First-principles data

Crystal & Space group & System & Method & Remark & Result \\
\hline
rhombohedral Al₄C₃ & No. 166 & Ti(Al), 6c position, (x, y, z) = (0, 0, 0.13) & HSE & further charges may be stable & transition level above valence band (+1/0) 2.14 eV; transition level below conduction band (+1/0) 0.02 eV \\
Ca₂MgO₃ & No. 164 & Li(Ca) & r²SCAN with HSE06 band edges & further charges may be stable & transition level above valence band (0/-1) 1.06 eV; transition level below conduction band (0/-1) 4.67 eV \\
monoclinic Ga₂O₃ & - & S(O)-Liᵢ pair & HSE & S_O–Li_i(+5) may not be converged & transition level above valence band (+5/+3) 0.89 eV; transition level below conduction band (+5/+3) 3.30 eV \\
CaAl2Si2-type BaMg₂As₂ & - & Hᵢ & HSE & - & transition level above valence band (+1/-1) 0.82 eV; transition level below conduction band (+1/-1) 0.85 eV \\
Zn₂SiO₄-III & - & Al(Si) & HSE & further charges may be stable & transition level above valence band (0/-1) 1.32 eV; transition level below conduction band (0/-1) 3.38 eV \\
Si & - & Ga(Si)-Feᵢ pair & r²SCAN & - & transition level above valence band (+1/0) 0.03 eV \\
Ba₂Si₃O₈ & No. 14 & K(Ba), atomic position 4e: 0.08, 0.23, 0.11 & r²SCAN with HSE06 band edges & further charges may be stable & transition level above valence band (0/-1) 1.81 eV; transition level below conduction band (0/-1) 4.49 eV \\
Ba₂P₂TeO₉ & No. 2 & C(O), Wyckoff position 2i (0.47, 0.7, 0.81) & r²SCAN with HSE06 band edges & - & transition level above valence band (+1/-1) 2.74 eV; transition level below conduction band (+1/-1) 2.42 eV; transition level above valence band (-1/-2) 3.23 eV; transition level below conduction band (-1/-2) 1.93 eV \\
BaSr3F8 & Pm-3m & interstitial H & HSE & - & transition level above valence band (+1/-1) 5.62 eV; transition level below conduction band (+1/-1) 3.00 eV \\
RhSbP & P21/c & Rh vacancy & r²SCAN with HSE06 band edges & further charges may be stable & transition level above valence band (0/-1) 0.37 eV; transition level below conduction band (0/-1) 0.36 eV \\
Cu2CdSiSeS3 & Cm & Cu vacancy & HSE & - & transition level above valence band (0/-1) 0.12 eV; transition level below conduction band (0/-1) 1.97 eV \\
Bi₃InMo₂O₁₂ & No. 15 & V(Bi), atomic position 4e: 0, 0.16, 0.25 & HSE & - & transition level above valence band (+2/+1) 0.18 eV; transition level below conduction band (+2/+1) 3.78 eV; transition level above valence band (+1/0) 1.33 eV; transition level below conduction band (+1/0) 2.63 eV \\
Mg₂SnGeP₄ & No. 82 & V(Ge) & r²SCAN with HSE06 band edges & - & transition level above valence band (+2/+1) 0.44 eV; transition level below conduction band (+2/+1) 1.83 eV; transition level above valence band (+1/0) 0.54 eV; transition level below conduction band (+1/0) 1.74 eV; transition level above valence band (0/-2) 1.79 eV; transition level below conduction band (0/-2) 0.48 eV \\
V₂O₅ & No. 62 & Va(V), 4c position, (x, y, z) = (0.37, 0.25, 0.02) & r²SCAN+rVV10 with HSE06 band edges & further charges may be stable & transition level above valence band (-1/-2) 2.54 eV; transition level below conduction band (-1/-2) 1.02 eV; transition level above valence band (-2/-3) 3.38 eV; transition level below conduction band (-2/-3) 0.18 eV \\
Sn₃Zn₃Cu₆Se₄S₈ & Cm & substitutional erbium impurity at the copper site, Wyckoff 4b, (x, y, z) = (0.34, 0.24, 0.67) & r²SCAN with HSE06 band edges & further charges may be stable; 4f levels left out & transition level above valence band (+2/0) 0.84 eV; transition level below conduction band (+2/0) 0.09 eV \\
YCuS₂ & No. 62 & Yᵢ & r²SCAN with HSE06 band edges & - & transition level above valence band (+3/+2) 1.61 eV; transition level below conduction band (+3/+2) 1.06 eV; transition level above valence band (+2/+1) 2.06 eV; transition level below conduction band (+2/+1) 0.61 eV; transition level above valence band (+1/0) 2.53 eV; transition level below conduction band (+1/0) 0.14 eV \\